| Compound | Space group | Theory | Density of electronic states g(E) within roughly 0.4 eV on either side of the Fermi level [states/eV per atom] |
|---|---|---|---|
| monoclinic Sn6AlGa2N3 | C2/m, #12 | HSE06 hybrid DFT | 0.285 |